Calculated properties

formula & symmetry & theory & remark & E_f [eV/atom] \\
\hline
ZrTiCr4 & P-3m1 & PBEsol & - & -0.05 \\
tetragonal Sr₂Mg₄SnGe₃ & P4̄m2 & r2SCAN & - & -0.48 \\
hexagonal Pt₆Ge₂S & P6̄2m & HSE06 & doubtful: it includes the strain energy of another functional's geometry & -0.26 \\
orthorhombic La₃RuAu₂ & Cmmm & r2SCAN & - & -0.62 \\
monoclinic Zr₄Nb₂Au₃C₃ & C2/c & r2SCAN & - & -0.69 \\
orthorhombic LaGe & Pnma & OFR2 & doubtful: it includes the strain energy of another functional's geometry & -0.91 \\
YZnAl2 & Cmcm & r2SCAN & - & -0.47 \\
stannite Cu₂CoSnS₄ & - & PBE & - & -0.33 \\